Simulation summary

r2SCAN+rVV10 with the gap of G0W0 from r2SCAN, with independent particles run on La2O2Te [I4/mmm], gap: G0W0, wavelength: 193, period: 100, width: 30, height: 150 finished: n (film, λ = 193 nm) = 2.28, imaginary part of the film's refractive index at 193 nm = 1.78